Calculated properties

Ta4N5(001)/NaF(100) interface; r2SCAN+rVV10 with HSE06 band edges (remark: this method failed a lab check: a barrier's change between two metals on one substrate); n-SBH: 1.08 eV; p-SBH: 7.75 eV
LaMg3(110)/La2Zr2O7(110) interface; r2SCAN+rVV10 with HSE06 band edges (remark: this method failed a lab check: a barrier's change between two metals on one substrate); n-SBH: 1.09 eV; p-SBH: 4.46 eV
ScAg4 on InP(001); r2SCAN with HSE06 band edges (remark: this method failed its lab check); n-SBH: 0.05 eV; p-SBH: 1.28 eV
PtSi on AlSb(001); r2SCAN with HSE06 band edges (remark: this method failed a lab check: a barrier's change between two contacts on one III–V crystal; this method failed a lab check: a barrier's change between two nitrides or other such compounds on Si or Ge); n-SBH: 0.93 eV; p-SBH: 0.64 eV